Computed values

HSE06 predicts that the Sc_{Hf}-Mg_{Hf} associate in hafnium dioxide (HfO2) (space group Pca21, orthorhombic) (remark: the host may rearrange around Mg_Hf(+1)) has a complex binding energy (isolated defects minus complex) for Mg_{Hf} (q = +1) + Sc_{Hf} (q = -1) -> (Mg_{Hf}–Sc_{Hf}) (q = 0) of 0.93 eV.
PBE0 predicts that Si on Al's site next to a vacancy of Al in θ-Al2O3 (space group C2/m) (remark: the host may rearrange around Si_Al–v_Al(+2); the host may rearrange around v_Al(+1)) has a complex binding energy (isolated defects minus complex) for Si_{Al} (q = +1) + v_{Al} (q = +1) -> (Si_{Al}–v_{Al}) (q = +2) of -0.93 eV.
HSE06 gives the O_{i}-v_{Si} associate in beta-silicon nitride (remark: v_Si–O_i can rearrange into a lower defect; v_Si can rearrange into a lower defect) a complex binding energy (isolated defects minus complex) for v_{Si} (q = 0) + O_{i} (q = +1) + 2 h⁺ -> (v_{Si}–O_{i}) (q = +3) of 4.51 eV and a complex binding energy (isolated defects minus complex) for v_{Si} (q = -2) + O_{i} (q = -1) -> (v_{Si}–O_{i}) (q = -3) of 1.05 eV.
r²SCAN gives the Si_{Zr}-Ga_{Zr} associate in baddeleyite (zirconium oxide) (remark: the host may rearrange around Ga_Zr–Si_Zr(+1); a level of Ga_Zr–Si_Zr may be missing) a complex binding energy (isolated defects minus complex) for Ga_{Zr} (q = 0) + Si_{Zr} (q = +1) -> (Ga_{Zr}–Si_{Zr}) (q = +1) of 0.84 eV.
HSE06 predicts that Cl on O's site next to Hf on Ga's site in beta-Ga2O3 (space group C2/m) has a complex binding energy (isolated defects minus complex) for Cl_{O} (q = +1) + Hf_{Ga} (q = +1) -> (Cl_{O}–Hf_{Ga}) (q = +2) of -0.89 eV.
HSE06 predicts that C on O's site next to Zr on Si's site in alpha-quartz SiO2 (space group P3221) (remark: the host may rearrange around C_O–Zr_Si(+1)) has a complex binding energy (isolated defects minus complex) for C_{O} (q = +1) + Zr_{Si} (q = 0) -> (C_{O}–Zr_{Si}) (q = +1) of 1.01 eV.
r²SCAN gives the Ga_{i}-Al_{Ga} associate in wurtzite gallium(III) nitride (remark: the host may rearrange around Al_Ga–Ga_i(+1)) a complex binding energy (isolated defects minus complex) for Al_{Ga} (q = 0) + Ga_{i} (q = +1) -> (Al_{Ga}–Ga_{i}) (q = +1) of 0.06 eV.